Simulation summary

- oxygen substitution for arsenic at the NiAl(001)/GaAs(001) interface, incorporated dose: 1.56x10^14 at/cm2: HSE06 (remark: a coarse k-mesh; an idealized interface; the same calculation in r2SCAN failed its lab check on Si and Ge) n-type SBH modulation by the interfacial dopant, relative to the undoped contact 0.07 eV